Q: What does r2SCAN+rVV10 with HSE06 band edges give for interstitial H in laurionite-type BaOHI (in the growth regime where the defect forms most readily)?
A: The formation energy with Fermi level in mid gap is 1.26 eV.

Task: estimate the r2SCAN with HSE06 band edges result for F on the O site in HT-clinoenstatite MgSiO₃ (at (0.12, 0.25, 0.16), Wyckoff 8f, defect E_form minimized over allowed chemical potentials).
Answer: formation energy with Fermi level in mid gap 0.49 eV

Q: What does r2SCAN+rVV10 with HSE06 band edges give for O on Sb's site in Sr2ZnSbP (P21/m) (in the growth that favours it most)?
A: The formation energy with Fermi level in mid gap is 3.31 eV.

Q: What does r2SCAN+rVV10 with HSE06 band edges give for N on the Te site in BiGeTe₃ (P3̄1m) (in the growth regime where the defect forms most readily)?
A: The formation energy with Fermi level in mid gap is 2.70 eV.

Task: estimate the r2SCAN with HSE06 band edges result for F on the S site in MgAg₂SiS₄ (I4̄) (in the growth regime where the defect forms most readily).
Answer: formation energy with Fermi level in mid gap 1.74 eV

Q: What does r2SCAN+rVV10 with HSE06 band edges give for Mg on In's site in InAlSb2 (R3m) (in the growth that favours it most)?
A: The formation energy with Fermi level in mid gap is 0.15 eV.

Task: estimate the r2SCAN+rVV10 with HSE06 band edges result for Li on the Cd site in Sn₂CdBeAs₄ (I4̄) (in the growth regime where the defect forms most readily).
Answer: formation energy with Fermi level in mid gap 0.28 eV

Task: estimate the r2SCAN with HSE06 band edges result for Ba on the K site in GaKH₄ (Pnma) (equilibrated with the crystal's decomposition phases).
Answer: formation energy with Fermi level in mid gap -0.37 eV

Q: What does r2SCAN with HSE06 band edges give for F on the O site in LaV₂O₉I (Pbcm) (4d (0.48, 1.0, 0.25), μi fixed by equilibrium with the decomposition products)?
A: The formation energy with Fermi level in mid gap is 0.84 eV.

Q: What does r2SCAN with HSE06 band edges give for Sn on the Bi site in LuBiB₂O₆ (R3̄) (in the growth regime where the defect forms most readily)?
A: The formation energy with Fermi level in mid gap is 1.39 eV.

Q: What does r2SCAN+rVV10 with HSE06 band edges give for Sr on the Ag site in AlMg₂AgSe₄ (I4̄2m) (in the growth regime where the defect forms most readily)?
A: The formation energy with Fermi level in mid gap is 1.65 eV.

Q: What does r2SCAN with HSE06 band edges give for Li on the Sr site in ZnSrAsF (P4/nmm) (in the growth regime where the defect forms most readily)?
A: The formation energy with Fermi level in mid gap is 0.40 eV.

Task: estimate the r2SCAN+rVV10 with HSE06 band edges result for interstitial S in ordered CdSe₀.₂₅S₀.₇₅ (R3m) (in the growth regime where the defect forms most readily).
Answer: formation energy with Fermi level in mid gap 1.56 eV

Q: What does r2SCAN with HSE06 band edges give for the Ti vacancy in IrRhTi₂As₂ (Pm) (Wyckoff position 1a at (0, 0, 0), chemical potentials most favourable to the defect)?
A: The formation energy with Fermi level in mid gap is 1.63 eV.

Task: estimate the r2SCAN+rVV10 with HSE06 band edges result for W on the Mo site in MoTe₂ (P6̄m2) (2h site at (1/3, 2/3, 0.32), under growth conditions most favorable to the defect) (remark: further charges may be stable).
Answer: formation energy with Fermi level in mid gap 0.14 eV

Task: estimate the r2SCAN+rVV10 with HSE06 band edges result for F on the Te site in AgLaCaTe₃ (P2₁/m) (Wyckoff site 2e at 0.58, 0.25, 0.34, growth conditions giving the lowest defect formation energy).
Answer: formation energy with Fermi level in mid gap 1.81 eV

Q: What does r2SCAN with HSE06 band edges give for N on Se's site in Cu2HgGeSeS3 (Cm) (in the growth that favours it most)?
A: The formation energy with Fermi level in mid gap is 2.82 eV.

Task: estimate the r2SCAN with HSE06 band edges result for an In antisite on the Bi site in In₄Bi₂S₉ (P3̄c1) (in the growth regime where the defect forms most readily) (remark: further charges may be stable).
Answer: formation energy with Fermi level in mid gap -0.04 eV

Q: What does r2SCAN with HSE06 band edges give for Ge on the P site in hexagonal Li₃P (P6₃/mmc) (in the growth regime where the defect forms most readily)?
A: The formation energy with Fermi level in mid gap is 0.85 eV.

Task: estimate the r2SCAN with HSE06 band edges result for Al on the Si site in HfRu₂Si (Fm3̄m) (in the growth regime where the defect forms most readily) (remark: Its formation energy is below zero at every Fermi level, so either the crystal takes up this defect in bulk, or a competing phase that would limit it isn't listed).
Answer: formation energy with Fermi level in mid gap -1.09 eV

Q: What does r2SCAN with HSE06 band edges give for Br on the S site in YPS (Pnma) (4c site at fractional coordinates (0.49, 0.25, 0.69), growth optimized for forming this defect)?
A: The formation energy with Fermi level in mid gap is 0.15 eV.

Task: estimate the r2SCAN with HSE06 band edges result for Li on Mg's site in SrMgP3O2N5 (P21/c) (in the growth that favours it most) (remark: further charges may be stable).
Answer: formation energy with Fermi level in mid gap 0.04 eV

Q: What does r2SCAN with HSE06 band edges give for a Zn antisite on the Cu site in kesterite-type SnZnCu₂Se₄ (Wyckoff position 2a at (0, 0, 0), chemical potentials most favourable to the defect)?
A: The formation energy with Fermi level in mid gap is 0.27 eV.

Task: estimate the r2SCAN+rVV10 with HSE06 band edges result for C on the P site in In₃AgP₂Te₂ (P4̄m2) (in the growth regime where the defect forms most readily).
Answer: formation energy with Fermi level in mid gap 2.78 eV

Task: estimate the r2SCAN with HSE06 band edges result for F on the O site in YB₃O₆ (Ibam) (Wyckoff site 8j, x = 0.07, y = 0.16, z = 0, optimal growth conditions for forming the defect).
Answer: formation energy with Fermi level in mid gap 1.00 eV

Q: What does r2SCAN with HSE06 band edges give for Dy on the Mg site in T2-Al₂MgC₂ (in the growth regime where the defect forms most readily) (remark: further charges may be stable)?
A: The formation energy with Fermi level in mid gap is 0.64 eV.

Q: What does r2SCAN+rVV10 with HSE06 band edges give for O on S's site in Ba3Sb2S7 (C2/c) (site 8f at 0.25 0.1 0.63, in the growth that favours it most) (remark: further charges may be stable)?
A: The formation energy with Fermi level in mid gap is 0.97 eV.

Q: What does r2SCAN+rVV10 with HSE06 band edges give for interstitial Te in chalcopyrite AlCuTe₂ (in the growth regime where the defect forms most readily)?
A: The formation energy with Fermi level in mid gap is 2.69 eV.

Task: estimate the r2SCAN with HSE06 band edges result for the F interstitial in rutile (TiO₂) (in the growth regime where the defect forms most readily).
Answer: formation energy with Fermi level in mid gap 3.00 eV

Q: What does r2SCAN+rVV10 with HSE06 band edges give for a Sb antisite on the In site in ordered In₀.₂₅Al₀.₇₅Sb (P4̄3m) (in the growth regime where the defect forms most readily) (remark: further charges may be stable)?
A: The formation energy with Fermi level in mid gap is 1.47 eV.

Task: estimate the r2SCAN with HSE06 band edges result for Al on the Si site in MgSiAsP (Cc) (in the growth regime where the defect forms most readily).
Answer: formation energy with Fermi level in mid gap 0.60 eV

Task: estimate the r2SCAN+rVV10 with HSE06 band edges result for N on the Te site in CdErCsTe₃ (Cmcm) (at (0, 0.38, 0.54), Wyckoff 8f, defect E_form minimized over allowed chemical potentials) (remark: further charges may be stable).
Answer: formation energy with Fermi level in mid gap 1.85 eV